Compound & Space group & Method & Result \\
\hline
Zr2GeN4 & Pmma & PET-MAD, harmonic, at constant volume, on a structure that the potential relaxed and DFT didn't & MLIP harmonic CV(298 K) 126.7 J/(mol K) \\
RhNi4 & I4/m & PBEsol+DMFT & Sommerfeld constant 54.90 mJ/(mol K²) \\